{"formula": "Y4SeO2", "sg": "R-3m", "xc": "MACE-MPA-0 (machine-learned potential)", "remark": "without LO-TO splitting", "maximum zone-center phonon frequency (no LO-TO splitting) [cm⁻¹]": 273}
{"formula": "Ga0.9375Al0.0625N–Al0.75In0.25N heterointerface, pseudomorphic on GaN(10−10)", "xc": "HSE06+SOC", "theoretical band gap Eg of the first layer [eV]": 3.32}
{"formula": "Sn4Se3S", "sg": "Pm", "case": "(100) surface plane, terminated by Sn over Se, from the bulk band edges", "xc": "DFT-HSE06", "surface EA [eV]": 3.58}
{"formula": "Ag12Ga3Sn", "sg": "P4/mmm", "xc": "PET-OMat-S (machine-learned potential)", "wavenumber of the lowest-lying optical phonon at the Brillouin zone centre (negative if imaginary) [cm⁻¹]": 35.65}
{"formula": "AgSe2", "sg": "C2/m", "xc": "DFT-HSE06", "theoretical Eg [eV]": 0.00}
{"formula": "Ba6GeO2", "sg": "C2/m", "xc": "r²SCAN+rVV10", "remark": "elastically unstable", "second-order elastic constant C46 [GPa]": 0.0}
{"formula": "SnPd6La2", "sg": "P-3m1", "xc": "DFT-r2SCAN", "N(EF) including spin-orbit coupling [per eV per atom]": 0.63}
{"formula": "Al2Mg2Te2S3", "sg": "P-3m1", "case": "hole carriers", "xc": "HSE06+SOC", "highest power factor normalised by the relaxation time at 300 K [×10¹⁰ W/(m K² s)]": 3.6, "highest power factor normalised by the relaxation time at 600 K [×10¹⁰ W/(m K² s)]": 8.9, "highest power factor normalised by the relaxation time at 900 K [×10¹⁰ W/(m K² s)]": 14}
{"formula": "Ni3Ag3TeO8", "sg": "C2/m", "xc": "DFT-r2SCAN", "E_form [eV/atom]": -0.86}
{"formula": "rhombohedral Bi2Te3(0001) with an α-CaF2(111) overlayer", "xc": "r²SCAN+rVV10", "work of separation [J/m²]": 0.20, "shortest interfacial contact distance [Å]": 3.20, "interface dipole potential [eV]": 0.02}
{"formula": "ScNiC2", "sg": "P4/nmm", "case": "(100) surface, 8.3 Å film", "xc": "DFT-HSE06", "work function [eV]": 3.66}
{"formula": "Al8Mn4Ho", "sg": "I4/mmm", "xc": "DFT-r2SCAN", "μ_net without 4f moments [μB per formula unit]": 0.00}
{"formula": "Al2GeTe4", "sg": "I-4", "xc": "r²SCAN+SOC", "remark": "The undoped crystal's own electrons and holes change the coefficient by 10 μV/K or more up to 10¹⁸ per cm³ at 600 K and up to 10¹⁹ at 900 K, and the second set's often at heavier doping and lower temperature too. Those values hang on the gap, and on giving electrons and holes the same relaxation time. r2SCAN usually makes a gap too narrow. HSE06 gives these bands a gap of 0.88 eV", "undoped a-axis Seebeck coefficient at 600 K [μV/K]": 87, "undoped a-axis Seebeck coefficient at 900 K [μV/K]": 54, "undoped thermopower at 300 K with ∇T along c [μV/K]": 177, "undoped thermopower at 600 K with ∇T along c [μV/K]": 76, "undoped thermopower at 900 K with ∇T along c [μV/K]": 53}
{"formula": "IrRhGe4", "sg": "C2/c", "xc": "DFT-r2SCAN", "number of 4d electrons per rhodium atom in filled states": 8.4, "rhodium 4d band centre (filled states only, Fermi level at zero) [eV]": -2.93, "number of 5d electrons per iridium atom in filled states": 8.1, "iridium 5d band centre (filled states only, Fermi level at zero) [eV]": -3.15, "number of 4s electrons per germanium atom in filled states": 1.4, "germanium 4s band centre (filled states only, Fermi level at zero) [eV]": -8.79}
{"formula": "NiPS3", "sg": "R-3", "xc": "r²SCAN+rVV10", "density of states effective mass for electrons [m0]": 6.1, "electron effective density of states (Nc) at 300 K [per cm³]": 3.8e+20, "energy difference from the first conduction band to the next with the same spin [eV]": 0.03, "hole effective mass mh* [m0]": 2.1, "effective hole mass for density of states calculations [m0]": 3.2, "valence band effective density of states Nv at 300 K [per cm³]": 1.4e+20}
{"formula": "ScBe4C2N", "sg": "P21/m", "xc": "DFT-r2SCAN", "shear modulus [GPa]": 203, "modulus of elasticity [GPa]": 457}